With PBEsol, we obtain for WTi2 [I4/mmm] a cell volume of 96.15 Å³, a number of atoms in the cell of 6 and a volume per atom of 16.02 Å³. Calculations on Mo4AlGeC2 [P-6m2] with PBEsol yield a unit cell volume (Z = 1) of 104.4 Å³. Calculations on Rh2Si [Pnma] with vdW-DF2 yield a volume of the unit cell of 176.2 Å³ and a number of formula units Z of 4. With GFN1-xTB (tight binding), we obtain for In3PAs2 [Imm2] a unit-cell volume (Z = 2) of 330.1 Å³ and a volume per atom of 27.51 Å³. Calculations on Zn4Si3GeN8 [P1] with PET-MAD-S 1.6 (machine-learned potential) yield a unit cell volume of 168.6 Å³ and a number of formula units Z of 1. Calculations on B33 HfNi with PET-OMAD-S (machine-learned potential) yield a cell volume V of 126.0 Å³, a number of atoms in the cell of 8 and a volume per atom of 15.75 Å³. Calculations on CoMn [Pm-3m] with MS-B86bl yield a cell volume of 22.87 Å³, a number of formula units Z of 1 and a volume per atom of 11.44 Å³. Calculations on AgAuTe [Cmcm] with PBEsol yield a unit cell volume (12 atoms) of 293.4 Å³. Calculations on Mg6Zn2AlN [P4/mmm] with PBE yield a unit cell volume (Z = 1) of 216.5 Å³. Calculations on Sc2Pd2Zn [C2/m] with PBEsol yield a unit cell volume of 175.8 Å³ and a number of formula units Z of 2. With r²SCAN+SOC, we obtain for Ge3Pb3C2 [Cm] a volume of the unit cell (16 atoms) of 348.8 Å³ and a volume per atom of 21.80 Å³. Calculations on Cs2NaYH6 [Fm-3m] with PBE yield a cell volume of 807.2 Å³ and a number of formula units Z of 4. Calculations on Tl3SO4F [P-43m] with r2SCAN yield a unit cell volume (Z = 1) of 173.1 Å³. Calculations on Na2CdS2 [Pbcn] with r2SCAN yield a conventional cell volume of 476.4 Å³ and a number of atoms in the cell of 20. Calculations on LiYbTe2 [P4/mmm] with PBEsol yield a unit cell volume (Z = 1) of 105.9 Å³ and a volume per atom of 26.48 Å³. With MACE-MPA-0 (machine-learned potential), we obtain for AlB5N6 [P3m1] a cell volume V (Z = 1) of 79.84 Å³ and a volume per atom of 6.654 Å³. Calculations on lutetium(III) oxide [P-4m2] with r2SCAN yield a conventional cell volume of 73.19 Å³ and a number of atoms in the cell of 5. With r2SCAN, we obtain for Hf2Au [I4/mmm] a cell volume (6 atoms) of 121.7 Å³. With HSE06, we obtain for Cs4TlZr7Ti4Nb7O42 [P1] a unit cell volume of 1125 Å³, a number of formula units Z of 1 and a volume per atom of 17.31 Å³. With r2SCAN, we obtain for Hf4BN3 [R-3m] a cell volume (hexagonal axes, Z = 3) of 292.6 Å³ and a volume per atom of 12.19 Å³. With PET-MAD-S 1.6+D3(BJ) (machine-learned potential), we obtain for Na4ZrCO6 [C2] a unit-cell volume (Z = 2) of 330.6 Å³. With PBE, we obtain for Cd2HgS2Se [P3m1] a conventional cell volume (Z = 1) of 165.9 Å³. Calculations on TiMoN [I41md] with r2SCAN yield a cell volume of 143.6 Å³ and a number of atoms in the cell of 12. With r²SCAN+rVV10, we obtain for CaBeSi2 [Cmcm] a cell volume V of 268.8 Å³, a number of formula units Z of 4 and a volume per atom of 16.80 Å³.